Formula & Symmetry & System & Theory & Remark & Result \\
\hline
S6Sb3Te & P21/m & - & r2SCAN+rVV10 & - & distance between the nearest tellurium and sulfur atoms 2.42 Å; distance between the nearest antimony and sulfur atoms 2.45 Å \\
CrF6GaIn & C2 & - & r2SCAN+U & - & specific heat c_v at 298 K 0.552 J/g·K \\
TlPdPaSe3 & Cmcm & - & r2SCAN+rVV10 & - & distance between the nearest palladium and selenium atoms 2.54 Å; distance between the nearest protactinium and selenium atoms 2.79 Å; distance between the nearest thallium and selenium atoms 3.37 Å \\
Fe3Nb2Pt & P63/mmc & - & DFT-r2SCAN & - & ⟨V_Bader⟩(Nb) 14.9 Å3; ⟨V_Bader⟩(Fe) 12.4 Å3; ⟨V_Bader⟩(Pt) 19.9 Å3 \\
Ca2GaRhO5 & Cmc21 & - & DFT-r2SCAN & - & ε_∞ 4.95; ionic contribution to the dielectric constant 9.26; refraction index 2.22; birefringence 0.330; normal-incidence reflectivity from ε_∞ 0.144; electronic polarizability 14.3 Å³ per formula unit \\
ordered Cd0.5Zn0.5S & Pmc21 & - & DFT-r2SCAN & without LO-TO splitting & highest phonon wavenumber at q = 0 (without LO–TO splitting) 324 1/cm \\
LaMnSi & Pnma & (1 0 2) facet & DFT-r2SCAN & - & surface energy γ 1.07 J/m² \\
PdPt2Ag4 & R-3m & - & DFT-r2SCAN & - & mean Bader effective charge Q_B of Pd -0.12 e; mean Bader effective charge Q_B of Pt -0.22 e; mean Bader effective charge Q_B of Ag 0.14 e \\
ordered CdSe0.25Te0.75 & Pmm2 & - & DFT-HSE06 & - & enthalpy of formation -0.62 eV per atom \\
ZnInCrS4 & Imma & - & DFT-r2SCAN & - & maximum spin moment within an atomic sphere 2.78 μ_B; energy change from the most favourable altermagnetic order to the most favourable competing order -25 meV per magnetic atom \\
Bi6FO8 & R-3 & - & DFT-r2SCAN & - & plasma frequency ω_p 2.36 eV; root-mean-square Fermi velocity 3.85 ×10⁵ m/s; ρ_0λ product 37.3 ×10⁻¹⁶ Ω m²; lowest plasma frequency ω_p 2.31 eV; Drude plasma energy (maximum over directions) 2.48 eV; product of resistivity and electron mean free path along the most favourable axis 36.6 ×10⁻¹⁶ Ω m² \\
Au3Ca4Rh & R-3m & - & DFT-r2SCAN & - & unscreened Drude ħω_p 5.61 eV; minimum unscreened ħω_p over polarizations 5.49 eV; energy of the lowest-lying plasmon 10.83 eV; localized surface plasmon resonance quality factor −ε_1/ε_2 at 633 nm 1.1; solar energy absorption of an opaque layer 32 %; T_lum (film thickness 10 nm) 40 % \\
ordered Sr0.5Ca0.5Se & P63/mmc & - & r2SCAN+rVV10 & - & conduction-band effective mass 0.49 m_0 \\
Y2BiO2(101) [I4/mmm] grown on Pd2Si(11-21) [P-62m] & - & - & r2SCAN+rVV10 & - & work of interfacial separation 1.37 J/m²; d_min (film–substrate) 1.72 Å; contact potential -3.04 eV \\
HfSbSe4 & C2/m & - & r2SCAN+rVV10 & metallic, and in good metals electrons carry most of the heat & B/G ratio 1.64; longitudinal speed of sound 2.98 km/s; transverse sound velocity 1.73 km/s; average sound velocity 1.92 km/s; Debye temperature θ_D 192 K; theoretical minimum κ_L 0.41 W/m·K \\
BCr2InS6 & P21/m & - & r2SCAN+rVV10 & - & net magnetic moment μ 0.00 μB per atom \\
GaNa3O4 & P-1 & - & DFT-r2SCAN & - & enthalpy of formation -1.53 eV per atom \\
Al14CuFe7 & P4/mmm & - & DFT-r2SCAN & - & mean atomic volume 12.6 Å3/atom \\
Mg2Rh2Ge3 & C2/m & - & DFT-r2SCAN & - & stiffness matrix element C11 180 GPa; stiffness matrix element C12 72.9 GPa; stiffness matrix element C13 70.8 GPa; stiffness matrix element C22 211 GPa; stiffness matrix element C23 100 GPa; stiffness matrix element C33 182 GPa \\
germanium monoxide (GeO) & - & As(O) defect in a sheet, 12.5% As doping & DFT-r2SCAN & - & calculated maximum gap around the Fermi energy 1.742 eV; calculated occupied-unoccupied gap 0.000 eV \\
FeNi2 & Cmcm & (0 0 1) facet, 8.7 Å slab & DFT-HSE06 & doubtful: the cells may be in different spin or electronic states, so their differences needn't come from the stated change & work function φ 4.25 eV \\
Li4NbO12Ta3 & R3 & n-type conduction & r2SCAN + SOC & - & maximum power factor divided by relaxation time at room temperature 22 ×10¹⁰ W/(m K² s); maximum power factor divided by relaxation time at 600 K 32 ×10¹⁰ W/(m K² s); maximum power factor divided by relaxation time at 900 K 33 ×10¹⁰ W/(m K² s) \\
Ni14PdPt & Amm2 & - & DFT-r2SCAN & - & spontaneous magnetization 0.72 T; spin polarization ratio at the Fermi level -67 % \\
Mn2Te4V & C2/m & - & DFT-r2SCAN & metallic, and in good metals electrons carry most of the heat & B/G ratio 2.12; longitudinal speed of sound 3.73 km/s; transverse sound velocity 2.01 km/s; average sound velocity 2.24 km/s; Debye temperature θ_D 227 K; theoretical minimum κ_L 0.50 W/m·K \\
YAu8Zn4 & I4/mmm & - & DFT-r2SCAN & - & shear modulus G 22.1 GPa; E 62.2 GPa; Poisson's ratio ν 0.41; D_calc 14.2 g cm⁻³; hydrostatic bulk modulus 113 GPa; universal anisotropy index A^U 1.4 \\
AuBaTe3Y & P21/m & - & r2SCAN+rVV10 & - & Ba-projected ⟨ω_ph⟩ 83 1/cm; Y-projected ⟨ω_ph⟩ 129 1/cm; Au-projected ⟨ω_ph⟩ 41 1/cm; Te-projected ⟨ω_ph⟩ 99 1/cm \\
La4SbTeSe2 & Imma & - & r2SCAN+rVV10 & - & mean Bader effective charge Q_B of La 1.54 e; mean Bader effective charge Q_B of Sb -1.69 e; mean Bader effective charge Q_B of Te -1.40 e; mean Bader effective charge Q_B of Se -1.53 e \\
GaIrO4 & Cmmm & - & DFT-r2SCAN & - & D_calc 8.69 g cm⁻³; E_coh 4.88 eV per atom; density of states at the Fermi energy 0.021 per eV per atom \\
Ti3Ru4Sn & Pmmm & - & DFT-r2SCAN & - & total DOS at the Fermi energy calculated with SOC 0.13 per eV per atom \\
Hf2CoGe & Amm2 & - & DFT-r2SCAN & - & number of 5d electrons per hafnium atom in filled states 3.1; mean energy of the filled hafnium 5d states measured from the Fermi level -2.41 eV; number of 3d electrons per cobalt atom in filled states 7.8; mean energy of the filled cobalt 3d states measured from the Fermi level -2.34 eV; number of 4s electrons per germanium atom in filled states 1.3; mean energy of the filled germanium 4s states measured from the Fermi level -9.59 eV \\
In4SbS8 & Cm & - & r2SCAN+rVV10 & - & number of 3p electrons per sulfur atom in filled states 4.6; mean energy of the filled sulfur 3p states measured from the Fermi level -2.43 eV \\
P-3m1 CaMg2N2(10-11) on I-42d CuInSe2(110) & - & - & r2SCAN+rVV10 & - & work of interfacial separation 0.763 J/m²; d_min (film–substrate) 2.00 Å; interface dipole potential step ΔV -2.35 eV \\